## Pd₅GaAl₂ (Pbam, No. 55)
DFT (r2SCAN) results
energy above the convex hull: 6 meV/atom
E_coh: 4.59 eV atom⁻¹
density of states at the Fermi level: 0.38 per eV per atom
band-structure Sommerfeld coefficient γ_band: 7.12 mJ/(mol K²)
ρ_calc: 9.47 g/cm³

## LaYIn₃ (Cmcm, No. 63)
DFT (r2SCAN) results
energy above the convex hull: 30 meV/atom
E_coh: 3.68 eV atom⁻¹
density of states at the Fermi level: 0.56 per eV per atom
band-structure Sommerfeld coefficient γ_band: 6.55 mJ/(mol K²)
ρ_calc: 6.77 g/cm³

## SrAgGa (Pnma, No. 62)
DFT (r2SCAN) results
energy above the convex hull: 69 meV/atom
E_coh: 2.88 eV atom⁻¹
density of states at the Fermi level: 0.49 per eV per atom
band-structure Sommerfeld coefficient γ_band: 3.51 mJ/(mol K²)
ρ_calc: 6.01 g/cm³

## MgBe3P2N6 (P1)
DFT-PBEsol results
mean high-frequency relative permittivity: 4.592
average linear thermal expansion coefficient at 300 K: 4.305 ppm/°C
Grüneisen parameter at 300 K: 1.005
isobaric heat capacity Cp at T = 300 K: 163.0 J/(mol K)
entropy at 298.15 K: 100.37 J/(mol K)
n_avg (long-wavelength limit, mean over directions): 2.143

## Bi₂Cu₂InO₄Te₂ (I4/mmm, No. 139)
r2SCAN+rVV10 results
energy above the convex hull: 11 meV/atom
E_coh: 3.93 eV atom⁻¹
density of states at the Fermi level: 0.16 per eV per atom
band-structure Sommerfeld coefficient γ_band: 4.2 mJ/(mol K²)
ρ_calc: 8.37 g/cm³
DFT+SOC formation energy: -0.912 eV atom⁻¹

## Ti8Pb (I4/mmm)
PBEsol+DMFT results
Sommerfeld coefficient: 29.772 mJ/(mol K²)

## Ca₂Au₃Al₄Si₂ (Cmmm, No. 65)
DFT (r2SCAN) results
energy above the convex hull: 0.0 meV/atom
E_coh: 4.09 eV atom⁻¹
density of states at the Fermi level: 0.34 per eV per atom
band-structure Sommerfeld coefficient γ_band: 8.7 mJ/(mol K²)
ρ_calc: 6.45 g/cm³
DFT+SOC formation energy: -0.651 eV atom⁻¹

## Ti₄AuAlN₂ (P6̄m2, No. 187)
DFT (r2SCAN) results
energy above the convex hull: 23 meV/atom
E_coh: 5.67 eV atom⁻¹
density of states at the Fermi level: 0.49 per eV per atom
band-structure Sommerfeld coefficient γ_band: 9.36 mJ/(mol K²)
ρ_calc: 6.98 g/cm³
DFT+SOC formation energy: -1.265 eV atom⁻¹

## LaBe₁₃ (Fm3̄c, No. 226)
DFT (r2SCAN) results
energy above the convex hull: 0.0 meV/atom
E_coh: 3.95 eV atom⁻¹
density of states at the Fermi level: 0.20 per eV per atom
band-structure Sommerfeld coefficient γ_band: 6.4 mJ/(mol K²)
ρ_calc: 3.02 g/cm³
lab value: Sommerfeld coefficient = 7.8 mJ/(mol K²), density = 2.98 g/cm³ (X-ray density)

## SrSi (Cmcm, No. 63)
DFT (r2SCAN) results
energy above the convex hull: 20 meV/atom
E_coh: 3.76 eV atom⁻¹
density of states at the Fermi level: 0.42 per eV per atom
band-structure Sommerfeld coefficient γ_band: 1.96 mJ/(mol K²)
ρ_calc: 3.45 g/cm³
lab value: SrSi (CrB type (CaSi isotype), Cmcm): density = 3.39 g/cm³ (single crystal)

## CoPt₂ (Immm, No. 71)
DFT (r2SCAN) results
energy above the convex hull: 51 meV/atom
E_coh: 5.46 eV atom⁻¹
density of states at the Fermi level: 0.66 per eV per atom
band-structure Sommerfeld coefficient γ_band: 4.68 mJ/(mol K²)
ρ_calc: 17.64 g/cm³
DFT+SOC formation energy: -0.088 eV atom⁻¹

## KNdGeS₄ (P2₁, No. 4)
r2SCAN+rVV10 results
vibrational contribution to the entropy at 50 K: 29.4 J/(mol K)
vibrational contribution to the entropy at 100 K: 82.6 J/(mol K)
vibrational contribution to the entropy at 200 K: 169.4 J/(mol K)
vibrational contribution to the entropy at 298 K: 230.3 J/(mol K)
vibrational contribution to the entropy at 600 K: 345.8 J/(mol K)
vibrational contribution to the entropy at 1000 K: 434.0 J/(mol K)